Computed values

Fr2I6InSc in Fm-3m was studied in GGA-PBEsol, where its formation enthalpy equals -1.4 eV per atom. The (11-20) facet of NiAs-type magnesium selenide (11.5 Å film) was studied in r²SCAN, where its surface energy per unit area equals 0.6 J/m^2. Within HSE, substitutional Sn on the Bi site in high-temperature monoclinic bismuth orthophosphate (remark: further charges may be stable) is found to have an ε(+/-) − Ev of 2.43 eV and an Ec − ε(+/-) of 2.86 eV. Experimentally, Ca2SnO4 (Pbam) has a band gap of 5.05 eV. Within mBEEF, dicalcium stannate (Ca2SnO4) in I4/mmm is found to have a calculated direct band gap of 4.056 eV. CaCoIrSi2 in I-4m2 was studied in r²SCAN, where its phonon energy at which the cumulative resistivity at 77 K reaches 50% of its total equals 16 meV. Within r²SCAN, the (010) facet of Br4HgTi2 in C2/m (3.4 Å film) is found to have a calculated direct band gap of 0.664 eV. AcLiOTe in P4/nmm was studied in HSE, where its calculated minimum vertical gap between the valence and conduction bands equals 3.11 eV, its calculated band gap in the presence of spin-orbit coupling equals 2.78 eV and its calculated minimum direct band gap with spin-orbit coupling equals 2.78 eV. Within r²SCAN+D3(BJ)-ATM, K2TlInO4 in P2/m is found to have a lowest q = 0 optical phonon frequency ν_opt (minus sign if imaginary) of 94.99 cm-1, an average electronic part of the relative permittivity of 4.054 and an isotropically averaged refractive index n(λ → ∞) of 2.013. Within r²SCAN, uranyl molybdate (UMoO6) in P2_1/c is found to have a density of states effective mass for electrons of 19 m_e, an effective density of states for electrons at T = 300 K of 2.1e+21 cm^-3, a CB1–CB2 separation of 0.00 eV, an effective mass of a hole (m*h) of 8.0 m_e, a valence band DOS mass of 10 m_e and an effective valence band density of states (300 K) of 8e+20 cm^-3. Valence-band holes in BaBi6O20P4 in P-1 was studied in r²SCAN+SOC, where its Seebeck coefficient (1e+18 cm⁻³ doping, 900 K) equals 814 uV/K, its Seebeck coefficient (1e+19 cm⁻³ doping, 900 K) equals 616 uV/K, its Seebeck coefficient (1e+20 cm⁻³ doping, 900 K) equals 418 uV/K and its Seebeck coefficient (1e+21 cm⁻³ doping, 900 K) equals 221 uV/K. Y3TaN4 in Cmmm was studied in r²SCAN, where its Im ε_inter at ħω = 3 eV equals 2.7 and its Im ε_inter at ħω = 5 eV equals 3.8. Within r²SCAN+rVV10, In0.67Ga0.17Al0.16O1.5 glass (remark: a learned potential made the glass; this method failed its lab check; its conductivities tend to be low) is found to have an Allen–Feldman thermal conductivity κAF at T = 100 K of 0.415 W/(m·K), an Allen–Feldman thermal conductivity κAF at T = 150 K of 0.555 W/(m·K), an Allen–Feldman thermal conductivity κAF at T = 200 K of 0.653 W/(m·K), an Allen–Feldman thermal conductivity κAF at T = 250 K of 0.722 W/(m·K), an Allen–Feldman thermal conductivity κAF at T = 400 K of 0.828 W/(m·K) and an Allen–Feldman thermal conductivity κAF at T = 500 K of 0.859 W/(m·K). Within r²SCAN+rVV10, MgMn2Pd2Ti3 in P4/mmm is found to have a magnetization M of 0.0 μB/atom. The Cl 2p photoelectron line of Cl2Eu7F12 in P-6 (reference: BiOCl, in space group 129) was studied in r²SCAN, where its BE relative to the VBM equals 201.26 eV and its ΔBE (initial-state contribution) equals 5.01 eV. Within r²SCAN+rVV10, Cl3KTc in C2/c is found to have an elastic constant C46 of 7.5 GPa. Within r²SCAN, Au2O4Zn in I4_1/amd (at 600 K) is found to have a lattice thermal conductivity (κl) along [100] of 6.2 W/(m·K), a lattice thermal conductivity κl in the b direction of 6.2 W/(m·K) and a lattice part of the thermal conductivity along c of 0.93 W/(m·K). As2O8RbTa in C2/m was studied in r²SCAN, where its principal EFG component Vzz at the Rb site equals -3.55 ×10²¹ V/m², its asymmetry parameter of the electric field gradient at Rb equals 0.59, its magnitude of CQ(Rb) equals 11.5 MHz, its highest pure quadrupole resonance frequency of rubidium equals 6.07 MHz, its principal EFG component Vzz at the Ta site equals -7.41 ×10²¹ V/m² and its asymmetry parameter of the electric field gradient at Ta equals 0.99. Pnma CaTiO3(010) on I4/mmm CaO2(001) was studied in r²SCAN+rVV10, where its work of separation equals 0.745 J/m^2, its minimum atom–atom distance between film and substrate equals 2.04 Å and its interfacial dipole energy equals 0.679 eV. Within r²SCAN, Mn4IrCu3 in P4mm is found to have a formation enthalpy of -0.1 eV per atom. alpha-sodium cobalt oxide was studied in r²SCAN+U, where its magnitude of CQ(Co) equals 7.23 MHz, its highest pure quadrupole resonance frequency of cobalt equals 1.55 MHz, its principal EFG component Vzz at the O site equals -3.07 ×10²¹ V/m², its asymmetry parameter of the electric field gradient at O equals 0.00, its magnitude of CQ(O) equals 1.90 MHz and its highest pure quadrupole resonance frequency of oxygen equals 0.570 MHz. FeGa2O12P3 in C2 (at 300 K) was studied in r²SCAN+U, where its ω at 50% κph accumulation (100 nm grains) equals 54 cm-1. CaCuMg2 in Cmcm was studied in r²SCAN, where its Im ε_inter at ħω = 3 eV equals 4.1 and its Im ε_inter at ħω = 5 eV equals 3.1. Within r²SCAN, InMg5Y4 in C2/m is found to have a principal EFG component Vzz at the In site of 10.3 ×10²¹ V/m², an asymmetry parameter of the electric field gradient at In of 0.27, a magnitude of CQ(In) of 192 MHz and a highest pure quadrupole resonance frequency of indium of 31.8 MHz. Within r²SCAN, As2CaNi2Sc in P6_3/mmc is found to have an unscreened plasma energy of the conduction electrons of 3.56 eV, a lowest principal unscreened plasma frequency of 3.21 eV, a lowest bulk plasmon energy of 15.51 eV, a solar absorptivity of the opaque material of 57 %, a luminous transmittance of a 10 nm thick film of 32 % and a hyperbolic window width of 0.00 eV.